{"formula": "MoYSe3", "sg": "No. 156", "xc": "PBE+D3(BJ)", "unit cell volume (Z = 1) [Å³]": 128.0, "volume per atom [Å³]": 25.60}
{"formula": "Ti3Ag2TeP6O24", "sg": "No. 146", "xc": "MACE-MPA-0 (machine-learned potential)", "unit cell volume (hexagonal axes, 108 atoms) [Å³]": 1483}
{"formula": "TiZrGe2", "sg": "No. 31", "xc": "r2SCAN+rVV10", "unit cell volume [Å³]": 137.9, "number of formula units Z": 2}
{"formula": "Al5S8", "sg": "No. 216", "xc": "r2SCAN meta-GGA", "unit cell volume (Z = 4) [Å³]": 965.5}
{"formula": "KBa4U3O12", "sg": "Im-3m", "xc": "r2SCAN+U", "unit cell volume [Å³]": 704.8, "number of atoms in the cell": 40, "volume per atom [Å³]": 17.62}
{"formula": "fluorite MgF2", "xc": "r2SCAN meta-GGA", "unit cell volume (Z = 4) [Å³]": 118.0}
{"formula": "MnWP", "sg": "No. 62", "xc": "r2SCAN meta-GGA", "unit cell volume (Z = 4) [Å³]": 150.6}
{"formula": "IrYCaGe2", "sg": "No. 12", "xc": "r2SCAN meta-GGA", "unit cell volume [Å³]": 422.8, "number of atoms in the cell": 20}
{"formula": "LiNa3I4", "sg": "No. 221", "xc": "DFT (PBE)", "unit cell volume [Å³]": 264.7, "number of formula units Z": 1}
{"formula": "NbZr2CrN4", "sg": "No. 119", "xc": "r2SCAN meta-GGA", "unit cell volume [Å³]": 178.4, "number of atoms in the cell": 16, "volume per atom [Å³]": 11.15}
{"formula": "ZnLa4", "sg": "No. 139", "xc": "HSE06 hybrid DFT", "unit cell volume (Z = 2) [Å³]": 340.8}
{"formula": "alpha-Ta5Si3", "sg": "I4/mcm", "xc": "HSEsol", "unit cell volume (Z = 4) [Å³]": 495.7, "volume per atom [Å³]": 15.49}
{"formula": "SnZnCu2O4", "sg": "No. 99", "xc": "r2SCAN+D3(BJ)", "unit cell volume (Z = 1) [Å³]": 109.0}
{"formula": "chalcopyrite-type LiPN2", "xc": "r2SCAN meta-GGA", "unit cell volume [Å³]": 148.6, "number of atoms in the cell": 16}
{"formula": "LuAsO4", "sg": "No. 125", "xc": "AM05", "unit cell volume (12 atoms) [Å³]": 133.9}
{"formula": "C2H6Mg", "sg": "No. 14", "xc": "HSE06+D3(BJ)", "unit cell volume [Å³]": 295.8, "number of atoms in the cell": 36}
{"formula": "spinel Co2SiO4", "xc": "r2SCAN+rVV10", "unit cell volume [Å³]": 524.2, "number of atoms in the cell": 56}
{"formula": "In2N", "sg": "No. 156", "xc": "r2SCAN+rVV10", "unit cell volume [Å³]": 230.8, "number of atoms in the cell": 12}
{"formula": "ZnCdCuTe3", "sg": "No. 12", "xc": "r2SCAN+rVV10", "unit cell volume (24 atoms) [Å³]": 704.6}
{"formula": "MgPo", "sg": "No. 216", "xc": "r2SCAN meta-GGA", "unit cell volume [Å³]": 295.0, "number of formula units Z": 4, "volume per atom [Å³]": 36.87}
{"formula": "ordered PdSe1.5S0.5", "sg": "No. 164", "xc": "HSE06+D3(BJ)", "unit cell volume (12 atoms) [Å³]": 216.4}
{"formula": "Na2PdF4", "sg": "P21/c", "xc": "r2SCAN+rVV10", "unit cell volume [Å³]": 186.5, "number of atoms in the cell": 14, "volume per atom [Å³]": 13.32}
{"formula": "ThPbI6", "sg": "No. 146", "xc": "rev-vdW-DF2", "unit cell volume (hexagonal axes, 24 atoms) [Å³]": 1084}
{"formula": "NbSrO2N", "sg": "No. 24", "xc": "r2SCANh", "unit cell volume [Å³]": 260.6, "number of formula units Z": 4, "volume per atom [Å³]": 13.03}